Calculated properties

| compound | space group | case | theory | thermopower at 900 K for a doping level of 1e+18 cm⁻³ [μV/K] | thermopower at 900 K for a doping level of 1e+19 cm⁻³ [μV/K] | thermopower at 900 K for a doping level of 1e+20 cm⁻³ [μV/K] | thermopower at 900 K for a doping level of 1e+21 cm⁻³ [μV/K] |
|---|---|---|---|---|---|---|---|
| SiAsSe | Pnna | holes | HSE06+SOC | 762 | 564 | 366 | 169 |